Computed values

Formula & Space group & Theory & Shear modulus G [GPa] & Modulus of elasticity in tension [GPa] & Poisson's ratio (μ) & Theoretical density [g/cc] & Bulk modulus under hydrostatic loading [GPa] & A$_U$ \\
\hline
orthorhombic YScPt$_4$Si$_2$ & Amm2 & r²SCAN & 74.4 & 196 & 0.32 & 12.1 & 175 & 0.77 \\